Computed values

Formula	Space group	Method	Remark	Result
CrMg2AuN	P4/mmm	PET-OMat-S (machine-learned potential)	not the ground state	unit cell volume (Z = 1) 72.40 Å³; volume per atom 14.48 Å³
zinc-blende InSb	-	MACE-MPA-0 (machine-learned potential)	-	unit cell volume (Z = 4) 289.0 Å³; volume per atom 36.12 Å³
Ag<sub>3</sub>CuCs<sub>4</sub>Po<sub>4</sub>	No. 121	PET-MAD-S 1.6 (machine-learned potential)	-	unit cell volume 889.7 Å³; number of atoms in the cell 24; volume per atom 37.07 Å³
Ga<sub>13</sub>Nb<sub>5</sub>	No. 65	GGA-PBE	-	unit cell volume 586.1 Å³; number of formula units Z 2